Simulation summary

Formula & Symmetry & Method & Result \\
\hline
MgZr$_{2}$Rh$_{4}$Zn & R$\bar{3}$m, no. 166 & DFT (r2SCAN) & resistivity times mean free path along worst axis 28.0 ×10⁻¹⁶ Ω m² \\
BaCa$_{3}$Zn$_{3}$ & R$\bar{3}$m, no. 166 & DFT (r2SCAN) & resistivity times mean free path along worst axis 34.8 ×10⁻¹⁶ Ω m²; spin polarisation of current 14 % \\
YPd$_{2}$Ga$_{3}$ & Cmcm, no. 63 & DFT (r2SCAN) & resistivity times mean free path along worst axis 18.5 ×10⁻¹⁶ Ω m² \\
Sc3Hf2Zr3 & Immm & DFT (r2SCAN) & resistivity times mean free path along worst axis 13.7 ×10⁻¹⁶ Ω m² \\
Nb$_{3}$WMo$_{2}$ & Imma, no. 74 & DFT (r2SCAN) & resistivity times mean free path along worst axis 8.49 ×10⁻¹⁶ Ω m² \\
Sc6SnSb5 & C2/m & r2SCAN+rVV10 & resistivity times mean free path along worst axis 37.6 ×10⁻¹⁶ Ω m² \\
LaMg$_{5}$Rh$_{6}$ & Cmmm, no. 65 & DFT (r2SCAN) & resistivity times mean free path along worst axis 14.7 ×10⁻¹⁶ Ω m² \\
Hf$_{4}$IrGa$_{3}$ & Pmm2, no. 25 & DFT (r2SCAN) & resistivity times mean free path along worst axis 39.0 ×10⁻¹⁶ Ω m² \\
La$_{8}$Co$_{2}$C & C2/m, no. 12 & DFT (r2SCAN) & resistivity times mean free path along worst axis 47.2 ×10⁻¹⁶ Ω m²; spin polarisation of current 11 % \\
Zr$_{5}$Pb$_{3}$Sn & P6$_{3}$/mcm, no. 193 & DFT (r2SCAN) & resistivity times mean free path along worst axis 33.6 ×10⁻¹⁶ Ω m² \\
Ba$_{2}$Pd$_{3}$Ga$_{4}$Ge & P$\bar{4}$m2, no. 115 & DFT (r2SCAN) & resistivity times mean free path along worst axis 62.8 ×10⁻¹⁶ Ω m² \\
TiNb$_{4}$Mo$_{3}$ & Pmmm, no. 47 & DFT (r2SCAN) & resistivity times mean free path along worst axis 11.7 ×10⁻¹⁶ Ω m² \\
La4SiSbS2 & P2/m & r2SCAN+rVV10 & resistivity times mean free path along worst axis 31.7 ×10⁻¹⁶ Ω m² \\
V$_{7}$Ga & I4/mmm, no. 139 & DFT (r2SCAN) & resistivity times mean free path along worst axis 23.0 ×10⁻¹⁶ Ω m² \\
ScCu$_{3}$ & Pmmn, no. 59 & DFT (r2SCAN) & resistivity times mean free path along worst axis 19.1 ×10⁻¹⁶ Ω m² \\
Y$_{4}$BS$_{3}$ & Cmmm, no. 65 & DFT (r2SCAN) & resistivity times mean free path along worst axis 27.1 ×10⁻¹⁶ Ω m² \\
Ag$_{4}$Ga$_{5}$Al & P2/m, no. 10 & DFT (r2SCAN) & resistivity times mean free path along worst axis 18.2 ×10⁻¹⁶ Ω m² \\
Y$_{2}$Pt$_{4}$GaSn$_{3}$ & P$\bar{4}$m2, no. 115 & DFT (r2SCAN) & resistivity times mean free path along worst axis 26.2 ×10⁻¹⁶ Ω m² \\
La3Pd3Ge8 & C2/m & DFT (r2SCAN) & resistivity times mean free path along worst axis 37.6 ×10⁻¹⁶ Ω m² \\
GdNi & Cmcm, no. 63 & DFT (r2SCAN) & resistivity times mean free path along worst axis 20.2 ×10⁻¹⁶ Ω m²; spin polarisation of current -11 % \\
Nb$_{12}$AuGa$_{3}$ & Pmmm, no. 47 & DFT (r2SCAN) & resistivity times mean free path along worst axis 15.7 ×10⁻¹⁶ Ω m²; spin polarisation of current -5 % \\
Sr2MgCu4Ge3 & P-4m2 & DFT (r2SCAN) & resistivity times mean free path along worst axis 18.8 ×10⁻¹⁶ Ω m² \\
PtBi$_{4}$ & C2/c, no. 15 & r2SCAN+rVV10 & resistivity times mean free path along worst axis 36.3 ×10⁻¹⁶ Ω m² \\
Ag2Ga3Al3 & C2/m & DFT (r2SCAN) & resistivity times mean free path along worst axis 14.0 ×10⁻¹⁶ Ω m² \\